Computed values

[r2SCAN+rVV10] tetragonal Ba₃Nb₂S₇ in I4/mmm: average net Bader charge per Ba atom = 1.52 e, average net Bader charge per Nb atom = 1.91 e, average net Bader charge per S atom = -1.20 e
[DFT-r2SCAN] hexagonal Lu₆FeSb₂(112̄0) surface in P6̄2m, terminated by 2 Lu over FeSb₂ and, on the other side, terminated by Lu over 2 Lu: surface energy γ̄ (mean of top and bottom surfaces) = 1.05 J m⁻², average of the principal surface stresses (mean of both faces, tension positive) = 0.9 N/m
[DFT-r2SCAN] Na2Mg(SeO4)2·2H2O in P-1: F_vib(50 K) = 122 meV/atom, F_vib(100 K) = 121 meV/atom, F_vib(200 K) = 112 meV/atom, F_vib(298 K) = 97 meV/atom, F_vib(600 K) = 20 meV/atom, F_vib(1000 K) = -130 meV/atom
[DFT-r2SCAN] tetragonal Bi₂IrO₆ in P4₂/mnm: O 2p electron count per atom (filled states) = 4.9, centre of gravity of the occupied O 2p states with respect to the Fermi energy = -3.85 eV